With r2SCAN+rVV10, we obtain for InGe$_6$Se$_8$ in R-3 a volume of the conventional unit cell (hexagonal axes) of 1135 Å³ and a number of atoms in the cell of 45. With PBEsol, we obtain for CoIrGeSi in Pmn2$_1$ a volume of the conventional unit cell (8 atoms) of 107.4 Å³ and a volume per atom of 13.42 Å³. Calculations on Ba2Au3 in R-3m with BEEF-vdW yield a volume of the conventional unit cell (hexagonal axes) of 509.8 Å³ and a number of atoms in the cell of 15. With r2SCAN+rVV10, we obtain for Sc2Ag2C in R-3m a volume of the conventional unit cell (hexagonal axes) of 256.0 Å³ and a number of atoms in the cell of 15. With HSE06, we obtain for MgScZnGa in Pmmm a volume of the conventional unit cell of 73.31 Å³, a number of formula units Z of 1 and a volume per atom of 18.33 Å³. Calculations on LaY$_2$Rh$_3$C$_6$ in C2 with PBEsol (remark: doubtful: it relaxed to a cell whose proportions differ from the given one's by over 8%) yield a volume of the conventional unit cell (Z = 2) of 325.1 Å³ and a volume per atom of 13.55 Å³. Calculations on KLuSe$_2$ in R-3m with r2SCAN+rVV10 yield a volume of the conventional unit cell (hexagonal axes, 12 atoms) of 328.1 Å³. Calculations on copper(II) orthovanadate (Cu$_3$V$_2$O$_8$) in P-1 with r²SCAN yield a volume of the conventional unit cell of 155.2 Å³ and a number of atoms in the cell of 13.